First-principles data

crystal & symmetry & functional & remark & result & experiment \\
\hline
Ge₁₅As₃₄Se₅₁ glass & - & r2SCAN+rVV10 & a learned potential made the glass & mass density ρm 4.393 g/cm3; E 18.2 GPa; average coordination number Z 2.64; average bond length 2.425 Å; formation energy relative to the pure elements -0.0805 eV/atom & - \\
Li₃BiO₄ & P2/c & DFT-HSE06 & - & mass per unit volume 5.995 g/cm3; average nearest-neighbor distance 2.065 Å; lattice parameter a 5.172 Å; lattice parameter b 6.278 Å; lattice parameter c 5.256 Å; lattice parameter β (conventional cell) 107.5 ° & - \\
BeSe & P-3m1 & HSE06+D3 & - & mass per unit volume 3.975 g/cm3; average nearest-neighbor distance 2.213 Å; lattice parameter a 3.618 Å; lattice parameter c 6.482 Å; ⟨dNN⟩ (Se site, 4-fold coordination) 2.234 Å & BeSe (sphalerite, F-43m): density 4.315 g/cm³ \\
Ge₃₄Te₆₆ glass & - & a learned potential & - & ρ_mass 5.308 g/cm3; number density (ρN) 29.350 atoms/nm³; MCN 2.797 & - \\